Calculated properties

1. CdIn₂O₆Zn₂ [R3m]: r2SCAN+D3(BJ)-ATM (remark: doubtful: it includes the strain energy of another functional's geometry) formation energy from the elements -1.58 eV per atom
2. C₁₂Cl₈N₄Se₂ [C2/m]: HSE06+D3(BJ) formation energy from the elements 0.31 eV per atom
3. S₂ScY [R-3m]: DFT-r2SCAN formation energy from the elements -2.17 eV per atom
4. MgZn2-type KNa₂: DFT-r2SCAN formation energy from the elements 0.00 eV per atom [experimental value: formation enthalpy -3.13 kJ/mol, or -0.0108 eV/atom (C14)]